- LaCo2Si2 (space group P4/nmm): r²SCAN per-atom electron population of the occupied La(5d) states 2.4, occupied La 5d band centre relative to EF -2.92 eV, per-atom electron population of the occupied La(4f) states 0.2, occupied La 4f band centre relative to EF -1.76 eV, per-atom electron population of the occupied Co(3d) states 8.0, occupied Co 3d band centre relative to EF -1.76 eV
- CeNi5 (space group P6/mmm): r²SCAN per-atom electron population of the occupied Ce(5d) states 2.8, occupied Ce 5d band centre relative to EF -3.09 eV, per-atom electron population of the occupied Ce(4f) states 1.1, occupied Ce 4f band centre relative to EF -1.21 eV, per-atom electron population of the occupied Ni(3d) states 8.8, occupied Ni 3d band centre relative to EF -2.11 eV
- SnRhNiLaAs (space group P4/nmm, tetragonal): r²SCAN per-atom electron population of the occupied La(5d) states 2.2, occupied La 5d band centre relative to EF -2.81 eV, per-atom electron population of the occupied La(4f) states 0.2, occupied La 4f band centre relative to EF -1.89 eV, per-atom electron population of the occupied Ni(3d) states 8.8, occupied Ni 3d band centre relative to EF -2.11 eV
- Sr4V2O21Se6 (space group Fdd2, orthorhombic): r²SCAN per-atom electron population of the occupied V(3d) states 2.9, occupied V 3d band center relative to the valence band maximum -3.11 eV, per-atom electron population of the occupied Se(4p) states 2.1, occupied Se 4p band center relative to the valence band maximum -4.69 eV, per-atom electron population of the occupied O(2p) states 4.9, occupied O 2p band center relative to the valence band maximum -2.45 eV
- Sr2ZnSbO6 (space group I4/m): r²SCAN per-atom electron population of the occupied O(2p) states 5.2, occupied O 2p band centre relative to EF -1.87 eV
- Pd6Pt2Au3 (space group P-1): r²SCAN per-atom electron population of the occupied Pd(4d) states 9.3, occupied Pd 4d band centre relative to EF -2.42 eV, per-atom electron population of the occupied Pt(5d) states 9.0, occupied Pt 5d band centre relative to EF -2.72 eV, per-atom electron population of the occupied Au(5d) states 9.7, occupied Au 5d band centre relative to EF -4.08 eV
- ordered Ba0.5Sr0.5Ge2 (space group Immm, orthorhombic): r²SCAN per-atom electron population of the occupied Ba(5p) states 6.0, occupied Ba 5p band centre relative to EF -13.71 eV, per-atom electron population of the occupied Ge(4s) states 1.5, occupied Ge 4s band centre relative to EF -8.45 eV, per-atom electron population of the occupied Ge(4p) states 3.1, occupied Ge 4p band centre relative to EF -2.88 eV
- Al2Cu4MgSc (space group P4/mmm, tetragonal): r²SCAN per-atom electron population of the occupied Sc(3d) states 2.1, occupied Sc 3d band centre relative to EF -2.34 eV, per-atom electron population of the occupied Cu(3d) states 9.7, occupied Cu 3d band centre relative to EF -3.58 eV, per-atom electron population of the occupied Al(3p) states 3.1, occupied Al 3p band centre relative to EF -3.17 eV
- Ca2Cu3Ge2 (space group C2/m): r²SCAN per-atom electron population of the occupied Cu(3d) states 9.8, occupied Cu 3d band centre relative to EF -3.22 eV, per-atom electron population of the occupied Ge(4s) states 1.7, occupied Ge 4s band centre relative to EF -8.57 eV, per-atom electron population of the occupied Ge(4p) states 3.7, occupied Ge 4p band centre relative to EF -2.77 eV
- potassium trifluorochromate(II) (KCrF3) (space group P4/mmm, tetragonal): r2SCAN+U per-atom electron population of the occupied K(3p) states 6.0, occupied K 3p band center relative to the valence band maximum -14.60 eV, per-atom electron population of the occupied Cr(3d) states 4.3, occupied Cr 3d band center relative to the valence band maximum -2.03 eV, per-atom electron population of the occupied F(2p) states 5.7, occupied F 2p band center relative to the valence band maximum -6.38 eV
- PbHgPaBr6 (space group P-31c): r2SCAN+rVV10 per-atom electron population of the occupied Pa(5f) states 1.8, occupied Pa 5f band center relative to the valence band maximum -1.24 eV, per-atom electron population of the occupied Br(4p) states 5.3, occupied Br 4p band center relative to the valence band maximum -3.47 eV
- SnInBa2 (space group P21/m, monoclinic): r²SCAN per-atom electron population of the occupied Ba(5p) states 6.0, occupied Ba 5p band center relative to the valence band maximum -14.02 eV, per-atom electron population of the occupied In(5s) states 1.5, occupied In 5s band center relative to the valence band maximum -4.93 eV, per-atom electron population of the occupied In(5p) states 2.7, occupied In 5p band center relative to the valence band maximum -1.32 eV
- GaCu14Co (space group Amm2, orthorhombic): r²SCAN per-atom electron population of the occupied Ga(4p) states 2.9, occupied Ga 4p band centre relative to EF -4.26 eV
- GaCo14Fe (space group Cmmm, orthorhombic): r²SCAN per-atom electron population of the occupied Fe(3d) states 6.7, occupied Fe 3d band centre relative to EF -3.32 eV, per-atom electron population of the occupied Co(3d) states 7.7, occupied Co 3d band centre relative to EF -3.19 eV, per-atom electron population of the occupied Ga(4s) states 1.3, occupied Ga 4s band centre relative to EF -8.07 eV
- FeMnY2Si2 (space group P-4m2, tetragonal): r²SCAN per-atom electron population of the occupied Si(3p) states 3.3, occupied Si 3p band centre relative to EF -2.81 eV
- RuFeSc4 (space group P4/mmm, tetragonal): r²SCAN per-atom electron population of the occupied Sc(3d) states 1.8, occupied Sc 3d band centre relative to EF -1.60 eV, per-atom electron population of the occupied Fe(3d) states 6.9, occupied Fe 3d band centre relative to EF -1.65 eV, per-atom electron population of the occupied Ru(4d) states 7.5, occupied Ru 4d band centre relative to EF -2.37 eV
- CuCr3P4O16 (space group Pm, monoclinic): r2SCAN+U per-atom electron population of the occupied O(2p) states 5.0, occupied O 2p band center relative to the valence band maximum -3.71 eV
- Cu5YS4 (space group Immm, orthorhombic): r²SCAN per-atom electron population of the occupied Y(4d) states 2.1, per-atom electron population of the occupied Cu(3d) states 9.8, occupied Cu 3d band center relative to the valence band maximum -2.52 eV, per-atom electron population of the occupied S(3p) states 4.9, occupied S 3p band center relative to the valence band maximum -4.71 eV
- Sc8C3OS3 (space group R-3m, rhombohedral): r²SCAN per-atom electron population of the occupied Sc(3d) states 1.7, occupied Sc 3d band centre relative to EF -2.96 eV, per-atom electron population of the occupied C(2p) states 3.5, occupied C 2p band centre relative to EF -2.51 eV, per-atom electron population of the occupied O(2p) states 5.0, occupied O 2p band centre relative to EF -5.99 eV
- CrIn2MnO6 (space group P1, triclinic): r2SCAN+U per-atom electron population of the occupied Cr(3d) states 4.1, occupied Cr 3d band center relative to the valence band maximum -2.29 eV, per-atom electron population of the occupied O(2p) states 5.0, occupied O 2p band center relative to the valence band maximum -3.36 eV
- GaIr3Y3 (space group Cmcm, orthorhombic): r²SCAN per-atom electron population of the occupied Ga(4p) states 2.2, occupied Ga 4p band centre relative to EF -3.52 eV
- ZnAuAgZr (space group F-43m, cubic): r²SCAN per-atom electron population of the occupied Zn(3d) states 9.9, occupied Zn 3d band centre relative to EF -7.49 eV
- In2CeKBr6 (space group R3, rhombohedral): r2SCAN+U per-atom electron population of the occupied K(3p) states 6.0, occupied K 3p band center relative to the valence band maximum -13.10 eV, per-atom electron population of the occupied Ce(5d) states 1.6, per-atom electron population of the occupied Ce(4f) states 1.2, occupied Ce 4f band center relative to the valence band maximum -0.12 eV, per-atom electron population of the occupied In(5s) states 1.9
- C4H7ONICl (space group P-1, triclinic): r2SCAN+rVV10 per-atom electron population of the occupied C(2p) states 2.7, occupied C 2p band center relative to the valence band maximum -5.29 eV, per-atom electron population of the occupied H(1s) states 0.7, occupied H 1s band center relative to the valence band maximum -5.21 eV, per-atom electron population of the occupied O(2p) states 4.6, occupied O 2p band center relative to the valence band maximum -3.86 eV